Calculated properties

We ran HSE06 on interstitial C in amorphous La2Si2O7 (mean over sites) (remark: this method failed its lab check; a learned potential made the glass) and found that its effective Hubbard correlation energy U of the defect in the +3 charge state is -2.13 eV, its effective Hubbard correlation energy U of the defect in the +2 charge state is 2.33 eV, its effective Hubbard correlation energy U of the defect in the +1 charge state is -0.20 eV, its effective Hubbard correlation energy U of the defect in the 0 charge state is 0.06 eV, its effective Hubbard correlation energy U of the defect in the -1 charge state is 0.34 eV and its effective Hubbard correlation energy U of the defect in the -2 charge state is 0.41 eV.